First-principles data

r2SCAN meta-GGA run on a-Co–Cr–Zr (61 at.% Co, 26 at.% Cr and 13 at.% Zr) (remark: a learned potential made the glass) finished: density d = 7.85 g/cc
r2SCAN+rVV10 run on C₈H₉BrN₂O [P2₁] finished: electron band mass = 2.30 m0
r2SCAN + SOC run on BeZnTe₂ [I4̄2d], p-type transport finished: maximum S²σ/τ at 300 K = 5.7 ×10¹⁰ W/(m K² s), maximum S²σ/τ at 600 K = 16 ×10¹⁰ W/(m K² s), maximum S²σ/τ at 900 K = 32 ×10¹⁰ W/(m K² s)
r2SCAN+rVV10 run on Bi₂Sc₂Sr₂As [I4/mmm] finished: Sr-4d N(E_F) per eV per Sr atom = 0.54, Sc-3d N(E_F) per eV per Sc atom = 1.71, Bi-6s N(E_F) per eV per Bi atom = 0.018, Bi-6p N(E_F) per eV per Bi atom = 0.063, As-4s N(E_F) per eV per As atom = 0.005, As-4p N(E_F) per eV per As atom = 0.077